Computed values

With r2SCAN, we obtain for Hg5Zn3Se4Te4 (Cm, monoclinic) a unit cell volume of 953.9 Å³ and a number of formula units Z of 2. With PBE, we obtain for MoW2Ge3Si3 (Cm, monoclinic) a volume of the conventional unit cell (18 atoms) of 261.6 Å³. Calculations on CdPb2SnTe4 (P2/m, monoclinic) with PBEsol yield a unit cell volume of 247.3 Å³ and a number of atoms in the cell of 8. Calculations on Hf2Te (Cmcm, orthorhombic) with PET-OMat-S (machine-learned potential) yield a cell volume of 264.5 Å³ and a number of atoms in the cell of 12. With LDA, we obtain for ZrHfN2 (R-3m) a unit cell volume (hexagonal axes) of 136.5 Å³ and a number of formula units Z of 3. With HSE06, we obtain for Ti2Sc3N4 (C2/m, monoclinic) a volume of the unit cell (Z = 2) of 210.0 Å³. With r2SCAN+rVV10, we obtain for ordered CuSe0.5S0.5 (R3m, rhombohedral) a cell volume V (hexagonal axes) of 434.6 Å³ and a number of atoms in the cell of 24. Calculations on Mg15OsBr6Cl26 (R-3m) with r2SCAN+rVV10 yield a cell volume V (hexagonal axes, Z = 3) of 3269 Å³ and a volume per atom of 22.70 Å³. With r2SCAN, we obtain for KNaNb2O6 (Amm2) a volume of the conventional unit cell of 254.3 Å³ and a number of atoms in the cell of 20. Calculations on CsCl-type CoSi (Pm-3m) with SevenNet-l3i5 (machine-learned potential) yield a unit cell volume (2 atoms) of 21.56 Å³. With SCAN, we obtain for Zr2AlKO6 (Amm2, orthorhombic) a conventional cell volume of 356.9 Å³ and a number of atoms in the cell of 20. With PBEsol, we obtain for Zn4Hg2Se4TeS (Cm) a unit cell volume of 592.5 Å³ and a number of atoms in the cell of 24. Calculations on L11 PdPt with EAM (force field) yield a conventional cell volume (hexagonal axes) of 88.36 Å³ and a number of formula units Z of 3. With r2SCAN, we obtain for NiThY2 (Pnma, orthorhombic) a unit cell volume of 436.2 Å³ and a number of formula units Z of 4. With r2SCAN, we obtain for Al2Co4ScZr (P4/mmm, tetragonal) a unit-cell volume of 218.3 Å³ and a number of atoms in the cell of 16. Calculations on Ni13Zn3O16 (Im-3m, cubic) with r2SCAN+U yield a conventional cell volume (Z = 2) of 592.0 Å³. Calculations on Ni8Mn4Y (P6/mmm, hexagonal) with r2SCAN yield a unit cell volume of 167.2 Å³, a number of atoms in the cell of 13 and a volume per atom of 12.86 Å³. With PBEsol, we obtain for ordered Cd0.25Zn0.75O (P-43m, cubic) a unit cell volume (8 atoms) of 102.8 Å³. With r2SCAN+D3, we obtain for RhTi2H2 (I4/mmm, tetragonal) a unit-cell volume of 99.60 Å³ and a number of atoms in the cell of 10. With PBEsol, we obtain for CsZr2Te3 (P-6m2) a unit cell volume (6 atoms) of 174.2 Å³. With r2SCAN+U, we obtain for NaTiSi2O6 (P-1) a unit cell volume of 220.8 Å³ and a number of atoms in the cell of 20. Calculations on rutile titanium(IV) oxide with rigid-ion Morse (force field) yield a unit cell volume of 62.80 Å³ and a number of formula units Z of 2. Calculations on Pb4Sn4Se2Te3S3 (Pm) with PET-OMat-S (machine-learned potential) yield a cell volume V of 499.8 Å³ and a number of formula units Z of 1. Calculations on AlSiS3 (P-31m, trigonal) with PBEsol yield a unit cell volume of 190.0 Å³ and a number of atoms in the cell of 10.